- LaZn2PN4 (I-42m), electrons: HSE06 + SOC highest power factor over relaxation time (with a coefficient of at least 100 microvolt per K, 300 K) 2.3 ×10¹⁰ W/(m K² s), highest power factor over relaxation time (with a coefficient of at least 100 microvolt per K, 600 K) 6.6 ×10¹⁰ W/(m K² s), highest power factor over relaxation time (with a coefficient of at least 100 microvolt per K, 900 K) 18 ×10¹⁰ W/(m K² s)
- MoN2 (P63/mmc), S on N's site, in equilibrium with the phases into which the crystal would decompose: r2SCAN with HSE06 band edges formation energy with Fermi level at valence band top (charge +1) 2.37 eV, formation energy with Fermi level at valence band top (charge 0) 3.89 eV
- amorphous Ba40B34Si26 oxide: r2SCAN+rVV10 (remark: a learned potential made the glass) harmonic heat capacity (500 K) 0.556 J/(g K), harmonic heat capacity (600 K) 0.585 J/(g K)
- PuIn3S6 (P21/m): r2SCAN meta-GGA site moments (Pu) 4.71 μB
- Mg6PdAu (I4/mmm): r2SCAN meta-GGA unscreened plasma energy of free electrons 6.88 eV, least unscreened plasma energy over polarisations 6.45 eV, lowest plasmon 10.33 eV, plasmonic quality −ε1/ε2 at 633 nm 1.3, sunlight absorbed by an opaque piece 20 %, daylight through a 10 nm film 24 %
- InKH2 (Cmcm): PBEsol0 bulk modulus 17 GPa
- RhBa4As (P21/c): r2SCAN meta-GGA cohesive energy 3.36 eV/atom, density 4.45 g/cm³
- beta-Ge3N4: r2SCAN meta-GGA density 5.24 g/cm³, energy above competing phases -129 meV/atom, cohesive energy 4.52 eV/atom [measured: Ge3N4 (phase not stated): density 5.25 g/cm³ (300 K)]